Calculated properties

r2SCAN predicts that SrPtAuAl5 [Imm2] (remark: metallic, and in good metals electrons carry most of the heat) has a bulk over shear modulus of 1.62, a longitudinal sound speed of 4.97 km/s, a transverse sound speed of 2.89 km/s, a mean sound speed of 3.21 km/s, a Debye temperature of 356 K and a minimum lattice thermal conductivity of 0.83 W/(m K). r2SCAN and r2SCAN+rVV10 gives ordered Cd0.5Zn0.5Te [Cm] (remark: signs depend on the cell's orientation) an ions' part of the Pockels coefficient (r51) of 0.54 pm/V, an ions' part of the Pockels coefficient (r13) of 0.34 pm/V, an ions' part of the Pockels coefficient (r11) of 0.17 pm/V, an ions' part of the Pockels coefficient (r21) of -0.42 pm/V, an ions' part of the Pockels coefficient (r33) of -0.37 pm/V and an ions' part of the Pockels coefficient (r62) of -0.30 pm/V. r2SCAN gives MgZnNI [Pnma] an isochoric specific heat at 298 K of 0.364 J/(g K). r2SCAN gives La2Rh3GaGe4 [P-4m2] a colour CIELAB (L*) of 74, a colour CIELAB (a*) of 3, a colour CIELAB (b*) of 3 and a colour CIELAB (C*) of 4. vdW-DF-C09 gives Ba4BiCl5 [Immm] a formation energy of -2.43 eV per atom. r2SCAN+rVV10 predicts that CsRbSnTeSe2 [C2/m] has a mean Bader charge (Cs) of 0.80 e, a mean Bader charge (Rb) of 0.81 e, a mean Bader charge (Sn) of 1.13 e, a mean Bader charge (Te) of -0.87 e and a mean Bader charge (Se) of -0.94 e. r2SCAN with HSE06 band edges predicts that C on O's site in anhydrite (CaSO4) [Cmcm] (site 8f at 0 0.2 0.58) has a transition level above valence band (+2/+1) of 1.53 eV, a transition level below conduction band (+2/+1) of 6.56 eV, a transition level above valence band (+1/0) of 3.00 eV, a transition level below conduction band (+1/0) of 5.09 eV, a transition level above valence band (-1/-2) of 5.73 eV and a transition level below conduction band (-1/-2) of 2.36 eV. r2SCAN+rVV10 predicts that the (01-11) surface of Fe2Zn [P-3m1] has a work function of 4.70 eV. r2SCAN+rVV10 predicts that Fr2PuSe3 [C2/m] has a formation energy of -1.50 eV per atom. r2SCAN gives MnP-type iron monoarsenide [Pnma] a mean phonon frequency of 201 cm-1, a Debye temperature of the mean phonon frequency of 386 K, a widest phonon gap of 0 cm-1, a zero point energy of 37.4 meV/atom and an isochoric specific heat at 298 K of 0.351 J/(g K). r2SCAN predicts that Sr4RhPd [C2/c] has a density of 4.67 g/cm³, an energy above competing phases of 13 meV/atom, a cohesive energy of 3.11 eV/atom and a states at Fermi level of 0.43 per eV per atom. r2SCAN gives YScF6 [Fm-3m] a vibrational free energy (50 K) of 46 meV/atom, a vibrational free energy (100 K) of 43 meV/atom, a vibrational free energy (200 K) of 28 meV/atom, a vibrational free energy (298 K) of 3 meV/atom, a vibrational free energy (600 K) of -113 meV/atom and a vibrational free energy (1000 K) of -324 meV/atom. r2SCAN gives CaMg4Sn3 [P4/mmm] a plasma frequency of 1.86 eV, a rms Fermi velocity of 4.62 ×10⁵ m/s, a resistivity times mean free path of 70.0 ×10⁻¹⁶ Ω m², a lowest plasma frequency of 1.53 eV, a highest plasma frequency of 2.00 eV and a resistivity times mean free path along best axis of 62.6 ×10⁻¹⁶ Ω m². r2SCAN gives Fe2As [P4/nmm] a colour CIELAB (L*) of 76, a colour CIELAB (a*) of 3 and a colour CIELAB (b*) of 6. r2SCAN+rVV10 predicts that the Pd2Si (10-10) (P-62m)/TiW (110) (Fd-3m) [bcc (110)] interface has a work of separation of 4.21 J/m², a shortest distance across of 2.50 Å and a contact potential of 0.09 eV. HSE06 with spin–orbit coupling predicts that hole-type charge carriers in AgMgAlF6 [P-31c] (remark: The holes are so heavy that they may hop rather than move in bands, which the calculation assumes) has a Seebeck coefficient at 600 K (doping 1e+18 per cm³) of 854 μV/K, a Seebeck coefficient at 600 K (doping 1e+19 per cm³) of 655 μV/K, a Seebeck coefficient at 600 K (doping 1e+20 per cm³) of 457 μV/K and a Seebeck coefficient at 600 K (doping 1e+21 per cm³) of 257 μV/K. HSE12 gives a (10-10) slab of Mg3RhPt2In3 [P-62m] (13.3 Å film) a calculated band gap of 0.00 eV. PBEsol gives AuNiSn [P4/nmm] a resistivity at 300 K of 15.3 μΩ cm. PBE0-1/3 predicts that Bi2Te5 [Fdd2] has a calculated band gap of 1.54 eV. r2SCAN+U predicts that NaCu(SO4)F [C2/c] has an energy above hull of 0.0 meV/atom and a density of 3.61 g/cm³. r2SCAN+U predicts that FeP2O7 [P21/m] has a rms displacement at 298 K (O, a) of 0.126 Å, a rms displacement at 298 K (O, b) of 0.139 Å and a rms displacement at 298 K (O, c) of 0.121 Å. HSE06 predicts that a (010) slab of olivine NaYGeO4 (terminated by half a plane of Na over O, from the bulk band edges) has a surface ionization energy of 7.26 eV. r2SCAN gives V_O^{×} in MnB2GeO6 [R-3] (40-atom cell) a mean outward shift of the defect site's first shell of neighbours of -0.151 Å and a largest shift of a host atom of 0.284 Å. r2SCAN gives Ag3TlGa2Te6 [I-4] a hole mass (harmonic mean over directions) of 0.115 m_e, a shear modulus (Hill average) of 15.55 GPa, a Young's modulus (Hill average) of 41.61 GPa, an elastic constant C11 of 56.51 GPa and an elastic constant C12 of 35.99 GPa. r2SCAN predicts that Y4MgZn2Al [R-3m] has a reflectance (450 nm) of 53 %, a reflectance (550 nm) of 53 %, a reflectance (633 nm) of 50 % and a reflectance (650 nm) of 50 %. r2SCAN gives La3NiPt2ZnSn2 [Amm2] a mean Bader charge (La) of 1.49 e, a mean Bader charge (Ni) of -0.67 e, a mean Bader charge (Pt) of -1.54 e, a mean Bader charge (Zn) of -0.15 e and a mean Bader charge (Sn) of -0.28 e. r2SCAN gives TbMoO4Cl [C2/m] a lattice thermal conductivity in its best direction at 300 K by the Boltzmann equation in r2SCAN of 2.41 W/(m K). r2SCAN predicts that BaCu(CO3)F2 [P63/m] has a formation energy of -2.31 eV per atom. HSE06 gives a (102) slab of ZnBeO2 [I-42d] (terminated by O over Zn2Be2O2, from the bulk band edges) a surface ionization energy of 7.50 eV. r2SCAN gives Mg2Pd5Te [Pbam] a formation energy of -0.56 eV per atom. r2SCAN predicts that Sc2Ta [C2/m] has a field gradient Vzz (Ta) of -10.2 ×10²¹ V/m², a field gradient's asymmetry (Ta) of 0.44, a quadrupole coupling size (Ta) of 785 MHz and a highest NQR line (Ta) of 165 MHz. r2SCAN with spin–orbit coupling gives conduction electrons in Ca2BN2Cl [Pnma] a Seebeck coefficient at 600 K (doping 1e+18 per cm³) of -486 μV/K, a Seebeck coefficient at 600 K (doping 1e+19 per cm³) of -291 μV/K, a Seebeck coefficient at 600 K (doping 1e+20 per cm³) of -124 μV/K and a Seebeck coefficient at 600 K (doping 1e+21 per cm³) of -78 μV/K.